First-principles data

Ag3(PF6)Cl2 (C2/m) was studied in HSE06, where its calculated direct gap E$_g$^dir equals 3.69 eV and its calculated band gap with SOC equals 3.60 eV.

Within HSE06, HfMo$_3$Cl$_{10}$ (C2/m) is found to have a calculated direct gap E$_g$^dir of 3.93 eV.

CuFeAlO4 (P21) was studied in HSE06, where its calculated direct gap E$_g$^dir equals 3.27 eV.

Cs3Li2CeCl9 (P-3m1) was studied in HSE06, where its calculated direct gap E$_g$^dir equals 2.27 eV and its calculated band gap with SOC equals 2.18 eV.

Within HSE06, C$_{12}$H$_{18}$N$_2$O$_3$S (P-1) is found to have a calculated direct gap E$_g$^dir of 5.00 eV and a calculated band gap with SOC of 4.97 eV.

Bi$_{17}$W$_3$O$_{34}$ (P1) was studied in HSE06, where its calculated direct gap E$_g$^dir equals 1.66 eV.

Within HSE06, La2ScAlS6 (P21/c) is found to have a calculated direct gap E$_g$^dir of 2.80 eV and a calculated band gap with SOC of 2.78 eV.

Cs$_2$CdF$_4$ (I4/mmm) was studied in HSE06, where its calculated direct gap E$_g$^dir equals 7.02 eV and its calculated band gap with SOC equals 6.12 eV.